Within r²SCAN, AlGa6Ag2 [R3, rhombohedral] is found to have an ε1 at 633 nm of -39 and an imaginary relative permittivity (2nk) at 633 nm of 29.
Within r²SCAN, Hf4BSe5 [C2/m, monoclinic] is found to have a calculated band gap with SOC of 0.00 eV.